crystal, space group, case, method, result, lab value
CaGaSiH, P3m1, -1.5% biaxial strain in the (0001) plane, PBEsol, "second-order elastic constant C44 43.07 GPa; strain energy E_s 4.925 meV atom⁻¹; Poisson's ratio (Hill) 0.209; aggregate compressional wave velocity V_P 6.009 km/s; speed of sound (shear waves, polycrystal) 3.646 km/s; Debye temperature derived from elastic moduli 475.1 K", -
B2 HfOs, -, -, PBEsol, average DOS within approximately ±0.2 eV of the Fermi level 0.180 states/eV per atom; G_H 124.1 GPa; E_Hill 317.3 GPa; second-order elastic constant C11 428.6 GPa; second-order elastic constant C12 143.7 GPa; second-order elastic constant C44 113.1 GPa, -
NiTeI₆, R3, -, r2SCAN+rVV10, maximum local magnetic moment 1.43 Bohr magnetons; J_s 0.00 T; E(lowest non-FM order) − E(FM) -1 meV per magnetic atom, -
dilithium cyanamide, I4/mmm, under biaxial strain of -3% in the (001) plane, PBEsol, lattice parameter a 3.548 Å; cell parameter along the c axis 8.854 Å; ρ_calc 1.606 g cm⁻³; mean NN distance 1.551 Å; shortest N nearest-neighbour distance 1.233 Å; maximum first-shell N–neighbour separation r_max 1.233 Å, "unstrained Li2CN2 (tetragonal, I4/mmm): a = 3.69, c = 8.67 Å, density = 1.51 g/cm³"
Li₅Au₈Sn₃, Pm3̄m, -, PBEsol, ρ_calc 12.22 g cm⁻³; density of states at the Fermi energy 0.28 per eV per atom, -
Na₂Nb₃Tc₃Te₆, P6̄, -, r²SCAN, volume 25 Å3/atom, -
SrCo12B6, R-3m, -, r²SCAN, calculated band-gap energy 0.0 eV, -
NaCl-type stannous sulfide, -, -, optB86b-vdW, formation energy -0.5 eV/atom, SnS (Pnma): formation enthalpy = -100 kJ/mol (298 K)